[HSE] tetragonal AlAg₂MgBa [I4̄m2]: lowest optical phonon frequency at Γ (imaginary shown as negative) = 76.13 cm⁻¹
[GGA-PBEsol] Mg4NiRh [Cmmm], -2% biaxial strain in the (010) plane: lowest optical phonon frequency at Γ (imaginary shown as negative) = 129.2 cm⁻¹